DFT results

Formula & Symmetry & Method & Remark & Result \\
\hline
In(OH)$_3$ & #148 & rev-vdW-DF2 & - & volume of the conventional unit cell (hexagonal axes) 766.9 Å³; number of formula units Z 12 \\
SnF$_3$ & #225 & SevenNet-0 (machine-learned potential) & - & conventional cell volume 681.1 Å³; number of atoms in the cell 32 \\
1T-TiS2 & P-3m1 & optB86b-vdW & - & cell volume V 56.49 Å³; number of atoms in the cell 3; volume per atom 18.83 Å³ \\
LiVNi$_4$Ga$_4$ & #166 & r2SCAN & - & unit-cell volume (hexagonal axes) 365.4 Å³; number of formula units Z 3; volume per atom 12.18 Å³ \\
TiBiAl$_2$O$_6$ & #146 & PBEsol & - & conventional cell volume (hexagonal axes, Z = 3) 309.1 Å³ \\
MoMnFeAl & #99 & LDA & - & unit cell volume 47.84 Å³; number of atoms in the cell 4; volume per atom 11.96 Å³ \\
orthorhombic PbHfO$_3$ & #55 & LAK & - & cell volume V 579.6 Å³; number of formula units Z 8 \\
Zn4SSe2Te & P3m1 & PET-OMat-S (machine-learned potential) & - & volume of the unit cell 193.6 Å³; number of atoms in the cell 8; volume per atom 24.20 Å³ \\
defect chalcopyrite ZnGa$_2$S$_4$ & - & PBE+D3(BJ) & - & volume of the conventional unit cell (Z = 2) 286.8 Å³ \\
PuGa & I4/mmm & LDA & doubtful: it relaxed to a cell whose proportions differ from the given one's by over 8% & conventional cell volume (Z = 8) 298.5 Å³ \\
SnGe$_2$N$_4$ & #11 & PET-OMat-S+D3(BJ) (machine-learned potential) & - & volume of the unit cell 194.2 Å³; number of atoms in the cell 14 \\
Ba2AgPd3Zn4 & C222 & r2SCAN & - & conventional cell volume 430.4 Å³; number of formula units Z 2 \\
Ca$_3$Sr$_3$As$_4$P$_2$ & #189 & MACE-MPA-0 (machine-learned potential) & - & unit cell volume 335.3 Å³; number of atoms in the cell 12; volume per atom 27.94 Å³ \\
CaGeS2O8 & R-3m & LDA & - & unit cell volume (hexagonal axes) 403.3 Å³; number of atoms in the cell 36 \\
IrTaO$_4$ & #109 & HSE06 & - & cell volume (Z = 4) 270.7 Å³ \\
TlSe & I4/mcm & LDA & - & volume of the unit cell 421.3 Å³; number of atoms in the cell 16 \\